Ni3Sn-type MoRh₃ by SevenNet-0 (machine-learned potential) → unit cell volume 115.8 Å³, number of atoms in the cell 8
P₂Pt₂Y (P4/nmm, No. 129) by SevenNet-l3i5 (machine-learned potential) → unit cell volume 172.2 Å³, number of formula units Z 2
Nb2Ti2BiSb (I4mm) by HSE06 → unit cell volume 244.7 Å³, number of formula units Z 2
C₅Nb₂Ta₃ (C2/m, No. 12) by PBEsol → unit cell volume 219.7 Å³, number of formula units Z 2
Ta3V3Si2 (R32) by HSE12s → unit cell volume (hexagonal axes, Z = 3) 355.8 Å³
SSe₃Sn₂ (C2/m, No. 12) by PET-MAD-S 1.6+D3(BJ) (machine-learned potential) → unit cell volume 610.1 Å³, number of formula units Z 4
rock-salt potassium fluoride by PET-MAD-S 1.6 (machine-learned potential) → unit cell volume (8 atoms) 150.6 Å³
Ga₂Sc₇Te₂ (Imm2, No. 44) by r²SCAN → unit cell volume (Z = 2) 501.2 Å³
S₂Se₄Sn₃ (Cm, No. 8) by rev-vdW-DF2 → unit cell volume (36 atoms) 905.3 Å³, volume per atom 25.15 Å³
CuHfPtSi₂ (I4̄m2, No. 119) by r²SCAN → unit cell volume (10 atoms) 149.2 Å³
As₃GaIn₃P (Amm2, No. 38) by HSE06 → unit cell volume 421.8 Å³, number of formula units Z 2
barium fluoride (P6̄2m, No. 189) by PET-MAD-S 1.6 (machine-learned potential) → unit cell volume (Z = 3) 160.2 Å³
CdMg₂MnS₂Te₂ (Cm, No. 8) by SevenNet-0 (machine-learned potential) → unit cell volume (Z = 4) 909.2 Å³
NaGeO6I (P312) by LDA → unit cell volume (9 atoms) 111.3 Å³, volume per atom 12.37 Å³
Cd₄SSb₂ (I4/mmm, No. 139) by PET-MAD-S 1.6 (machine-learned potential) → unit cell volume 388.6 Å³, number of atoms in the cell 14
Se₂SrZn (Pnma, No. 62) by r²SCAN → unit cell volume (Z = 4) 415.8 Å³, volume per atom 25.99 Å³
N₅Nb₂Ta (Cmc2₁, No. 36) by PBEsol → unit cell volume 405.2 Å³, number of formula units Z 4, volume per atom 12.66 Å³
Na₄Se₄Sn (P4̄2₁c, No. 114) by r2SCAN+rVV10 → unit cell volume (Z = 2) 472.7 Å³
AuSb₃ (R3̄m, No. 166) by PBEsol → unit cell volume (hexagonal axes, 12 atoms) 303.5 Å³, volume per atom 25.29 Å³
AlIn₃Sb₄ (Pm, No. 6) by r²SCAN → unit cell volume 269.1 Å³, number of formula units Z 1, volume per atom 33.64 Å³
dichromium nitride (P3̄1m, No. 162) by MS2 → unit cell volume 90.09 Å³, number of atoms in the cell 9
LaO₈V₂Y (I4̄m2, No. 119) by PET-MAD-S 1.6 (machine-learned potential) → unit cell volume (Z = 2) 342.0 Å³
In2AuCl3 (P-3m1) by PBEsol → unit cell volume 157.5 Å³, number of atoms in the cell 6, volume per atom 26.26 Å³
WCd8Ge7P16 (I-4) by r2SCANh → unit cell volume 1436 Å³, number of formula units Z 2